First-principles data

Q: What does r2SCAN meta-GGA give for RuRhPt$_{2}$ (space group P4/mmm)?
A: The unit cell volume (Z = 1) is 57.88 Å³.

Task: estimate the HSE06 hybrid DFT result for Hf3InN (space group Cmcm).
Answer: unit cell volume 355.2 Å³ and number of atoms in the cell 20

Task: estimate the r²SCAN+D3(BJ) result for HgZn (space group P$\bar{6}$m2).
Answer: unit cell volume 38.40 Å³ and number of formula units Z 1

Q: What does DFT (PBEsol) give for anhydrous sodium sulfate-III?
A: The unit cell volume (28 atoms) is 349.2 Å³.